DFT results

r²SCAN+U predicts that monoclinic PuLaBa2O6 in P21/c, monoclinic has a barium electric field gradient (V_zz) of -8.32 ×10²¹ V/m², an EFG asymmetry (Ba) of 0.07, an abs(C_Q) for Ba of 47.5 MHz, a highest NQR transition frequency for Ba of 23.8 MHz, a lanthanum electric field gradient (V_zz) of 3.26 ×10²¹ V/m² and an EFG asymmetry (La) of 0.80. GW (G0W0@r²SCAN) gives monoclinic Cd6S2SeTe3 in Cm, monoclinic (ε_biax = +2% in the (001) plane, all other strains zero) a calculated electronic band gap of 1.2 eV. Boltzmann equation in r²SCAN+U predicts that Ni2SiO4 in Fd-3m (temperature: 300) (remark: without scattering by spins) has an average lattice thermal conductivity at 300 K (r2SCAN+U) of 28.1 W/m·K, a r2SCAN+U BTE phonon thermal conductivity κ_ph in the direction of poorest heat conduction at 300 K of 28.06 W/m·K and a κ_L,max/κ_L,min at 300 K from the r²SCAN+U phonon BTE of 1.00. GGA-PBEsol gives hexagonal GaTi2 in P63/mmc, hexagonal an electronic density of states near the Fermi level (within about 0.2 eV) of 1.152 states/eV per atom, a polycrystalline shear modulus in the Voigt-Reuss-Hill approximation of 69.28 GPa, an isotropic Young's modulus in the Voigt–Reuss–Hill (VRH) scheme of 176.7 GPa, a second-order elastic constant C11 of 230.0 GPa, a second-order elastic constant C12 of 114.1 GPa and a second-order elastic constant C13 of 63.75 GPa. r²SCAN+rVV10 predicts that orthorhombic YLaTe3 in Cmcm, orthorhombic has an E_above_hull of 5 meV/atom, a cohesive energy per atom of 5.00 eV atom⁻¹, a volumetric mass density of 6.03 g/cc and a formation enthalpy with spin-orbit coupling of -1.774 eV atom⁻¹. r²SCAN+rVV10 with HSE06 band edges predicts that the CsCl(110) (Pm-3m)/Si(111) (Fd-3m) interface, fit 2 has a ΔE_v (CsCl relative to Si) of -3.11 eV and a ΔE_c (CsCl relative to Si) of 2.36 eV. r2SCAN meta-GGA predicts that tetragonal BiO2 (bismuth tetroxide) in I41/amd, tetragonal has an interband imaginary permittivity ε″ at 0.5 eV of 3.8, an interband imaginary permittivity ε″ at 0.75 eV of 3.9, an interband imaginary permittivity ε″ at 1 eV of 4.4, an interband imaginary permittivity ε″ at 1.25 eV of 6.8, an interband imaginary permittivity ε″ at 1.5 eV of 1.3 and an interband imaginary permittivity ε″ at 2 eV of 0.18. r²SCAN+rVV10 predicts that CsEuVS4 in P21/m has an E_above_hull of 0.0 meV/atom, a cohesive energy per atom of 4.55 eV atom⁻¹ and a volumetric mass density of 3.97 g/cc.